* NaSi (Fm-3m, no. 225): PET-MAD-S 1.6 (machine-learned potential) cell volume V 195.8 Å³, number of atoms in the cell 8
* AcGaSi (P213): r²SCAN unit-cell volume 305.9 Å³, number of atoms in the cell 12, volume per atom 25.49 Å³
* Ti (Im-3m, no. 229): PBE volume of the unit cell 34.56 Å³, number of atoms in the cell 2
* Mg<sub>3</sub>O<sub>5</sub>Zn<sub>2</sub> (C2/m, no. 12): PBE unit cell volume 196.6 Å³, number of formula units Z 2
* CaH<sub>3</sub>Li (Pnma, no. 62): r²SCAN cell volume V 206.6 Å³, number of formula units Z 4
* Sb4Te3 (R-3m): r2SCAN+rVV10 unit cell volume (hexagonal axes) 676.0 Å³, number of formula units Z 3
* GaIn<sub>3</sub>S<sub>2</sub>SeTe (Pm, no. 6): LDA (remark: doubtful: it relaxed to a cell whose proportions differ from the given one's by over 8%) conventional cell volume 192.6 Å³, number of atoms in the cell 8
* DyNi3Cu2In (R-3m): PBE unit cell volume (hexagonal axes) 624.5 Å³, number of atoms in the cell 42
* AlTa (P-6m2, no. 187): PET-OMAD-S (machine-learned potential) unit-cell volume (Z = 1) 33.47 Å³
* O<sub>2</sub>Zr (Pca2<sub>1</sub>, no. 29): SevenNet-l3i5+D3(BJ) (machine-learned potential) unit cell volume (12 atoms) 139.2 Å³
* GaHfNi<sub>2</sub>SbZr (Fdd2, no. 43): PBEsol conventional cell volume 839.0 Å³, number of formula units Z 8
* GeTe<sub>4</sub>Zn<sub>2</sub> (I-42m, no. 121): r2SCAN+rVV10 unit cell volume (14 atoms) 423.1 Å³, volume per atom 30.22 Å³
* In4Ga2As3Sb3 (Cm): PBE unit cell volume 736.6 Å³, number of formula units Z 2
* Ga3BO6 (Pnma): r2SCANh unit-cell volume (Z = 4) 363.6 Å³
* Ba2HfNbO6 (Fm-3m): r2SCAN+rVV10 unit cell volume 561.6 Å³, number of atoms in the cell 40, volume per atom 14.04 Å³
* CoHfO<sub>8</sub>Ta<sub>2</sub> (P2, no. 3): PBE+U cell volume V 142.6 Å³, number of formula units Z 1
* CaCrSi4O10 (P4/ncc): r2SCAN+U unit-cell volume (64 atoms) 827.5 Å³
* Ni3O8 (R-3): r²SCAN (remark: not the ground state) unit cell volume (hexagonal axes, Z = 3) 301.1 Å³, volume per atom 9.123 Å³
* Si<sub>2</sub>Ta (I4/mmm, no. 139): PBE unit cell volume (6 atoms) 88.43 Å³, volume per atom 14.74 Å³
* SrLaPt2Zn2 (P-3m1): BEEF-vdW conventional cell volume 143.8 Å³, number of atoms in the cell 6, volume per atom 23.97 Å³
* Ba2LaNbO6 (P21/c): r²SCAN volume of the unit cell (20 atoms) 323.8 Å³
* BiO<sub>4</sub>V (Cmmm, no. 65): LDA volume of the unit cell 149.6 Å³, number of formula units Z 2, volume per atom 12.47 Å³
* B<sub>3</sub>InP<sub>2</sub>Sb<sub>2</sub> (R3m, no. 160): r²SCAN unit-cell volume (hexagonal axes, 24 atoms) 437.2 Å³
* half-Heusler MgPdSb: LDA conventional cell volume (Z = 4) 239.2 Å³